Simulation summary

[r2SCAN+rVV10] SrNdAuTe3 (Cmcm): distance to the next valence band = 0.00 eV